Simulation summary

Compound & Symmetry & Method & Theoretical E$_{g}$ (direct) [eV] \\
\hline
AgCu$_{2}$SbS$_{4}$ & Pmn2$_{1}$, no. 31 & HSE06 & 0.73 \\